Simulation summary

Q: What does r²SCAN give for InCd2Hf in P4/mmm?
A: The electrons per atom (filled shells, In 5p) is 2.8 and the band centre from the Fermi level (filled shells, In 5p) is -3.06 eV.

Task: estimate the r²SCAN result for BaS3 in P2_12_12.
Answer: refractive indices for light polarised (along a) 2.028, refractive indices for light polarised (along b) 2.512 and refractive indices for light polarised (along c) 2.519

Task: estimate the PET-OMat-S (machine-learned potential) result for Ni3ZnSr2Si4N2 in C222.
Answer: energy of formation -0.68 eV/atom

Task: estimate the r²SCAN result for the (110) surface of Nb3Si2 in P4/mbm (ending in half a plane of Nb2Si2 over Si).
Answer: tensile surface stress averaged over directions 2.7 N/m

Q: What does PBEsol give for AlTiLaGe2 in I-4m2?
A: The density of states within about 0.2 eV of the Fermi level is 0.705 states/eV per atom, the shear modulus (Hill average) is 51.45 GPa, the Young's modulus (Hill average) is 130.3 GPa, the elastic constant C11 is 149.6 GPa, the elastic constant C12 is 77.85 GPa and the elastic constant C13 is 58.54 GPa.

Q: What does HSE06 give for MoLaN3 in P2_1/m (+2% biaxial strain in the (001) plane)?
A: The lattice constant a is 5.901 Å, the lattice constant b is 3.953 Å, the lattice constant c is 7.752 Å, the density is 5.420 g/cm³, the mean distance to the nearest neighbour is 1.967 Å and the shortest distance from La to its first shell of neighbours is 2.431 Å.

Q: What does r²SCAN give for ordered K1.5Na0.5Se2O5 in Pm?
A: The lowest optical phonon at the zone centre (negative if imaginary) is -85.46 cm⁻¹, the mean electronic relative permittivity is 2.877 and the long-wavelength refractive index (mean over directions) is 1.696.

Q: What does an independent-particle absorption spectrum (r2SCAN, shifted to HSE06's gap) give for BeZn3S4 in R3m?
A: The calculated height of the onset of absorption above the band gap is 0.04 eV.